FeTl2P2O6 (space group C2/m, no. 12); r2SCAN+U; formation energy from the elements: -1.86 eV/atom
CsKMgPb (space group P21/m); PBEsol+D3 (remark: doubtful: it includes the strain energy of another functional's geometry); formation energy from the elements: -0.14 eV/atom
CaInVF6 (space group P312); r2SCAN; formation energy from the elements: -3.21 eV/atom
Al3Zr3Sc2 (space group Pm, no. 6); r2SCAN; formation energy from the elements: -0.35 eV/atom
URb2O2F4 (space group C2/m, no. 12); r2SCAN; formation energy from the elements: -3.34 eV/atom
Na2N (space group I4/mmm, no. 139); r2SCAN+rVV10; formation energy from the elements: -0.04 eV/atom
AlLiAg2Sc4 (space group R-3m, no. 166); PBEsol; formation energy from the elements: -0.23 eV/atom
Sr2SbBr (space group P4/mmm, no. 123); HSE06 (remark: doubtful: it includes the strain energy of another functional's geometry); formation energy from the elements: -1.61 eV/atom